r²SCAN predicts that BeGeAsP in I212121 has a Frohlich mass (hole) of 0.37 m_e and an electron Fröhlich mass of 0.37 m_e.
r²SCAN gives orthorhombic strontium zirconate in Pnma, #62 a Frohlich mass (hole) of 6.9 m_e and an electron Fröhlich mass of 0.80 m_e.